monoclinic Y2Ni2Ga3 [C2/m, #12] was studied in DFT-r2SCAN, where its conventional cell volume (Z = 2) equals 244.7 Å³.
Within DFT-r2SCAN, orthorhombic Li3BrI2 [Imm2, #44] is found to have a conventional cell volume of 358.0 Å³ and a number of formula units Z of 2.
Within DFT-PBE, delafossite AuAlO2 [R-3m, #166] is found to have a conventional cell volume (hexagonal axes, Z = 3) of 137.6 Å³ and a volume per atom of 11.47 Å³.
TiTaFeCo [F-43m] was studied in DFT-r2SCAN, where its conventional cell volume equals 221.2 Å³ and its number of atoms in the cell equals 16.
Within r2SCAN+rVV10, triclinic C12H10Cl2CsN2O4 [P-1, #2] is found to have a conventional cell volume (Z = 2) of 735.9 Å³ and a volume per atom of 11.87 Å³.
Within r2SCAN+rVV10, trigonal Mg2MnPI3 [P3m1, #156] is found to have a conventional cell volume (14 atoms) of 389.9 Å³.
Within DFT-PBEsol, rhombohedral In2Ga2STe3 [R3m, #160] is found to have a conventional cell volume (hexagonal axes) of 600.4 Å³ and a number of formula units Z of 3.
Within PET-OMat-S (machine-learned potential), cubic TiFe2C [Fm-3m, #225] is found to have a conventional cell volume (16 atoms) of 156.4 Å³ and a volume per atom of 9.772 Å³.